DFT results

With r2SCAN+rVV10, we obtain for Fr2NbBr4Cl2 in I4/mmm an effective mass of conduction electrons within the a–b plane of 3.6 m0 and an electron mass parallel to the c-axis of 2.0 m0.
With r2SCAN, we obtain for MgY2Ni4Si3 in P-4m2 (+1.5% (110) biaxial strain, out-of-plane dimension fixed) an average nearest-neighbour interatomic distance of 2.481 Å, a shortest Mg–neighbor distance in the first coordination shell of 2.455 Å and a maximum first-shell Mg–neighbour separation r_max of 2.455 Å.
With r2SCAN, we obtain for InGa2Al2Sb5 in I-4m2 a lowest optical phonon frequency at Γ (imaginary shown as negative) of 40.73 cm-1.
Calculations on the point defect Li_Mg in Ba2MgC6O6N6 in R-3 with r2SCAN with HSE06 band edges (remark: further charges may be stable) yield an ε(0/-) − Ev of 0.91 eV and an Ec − ε(0/-) of 4.79 eV.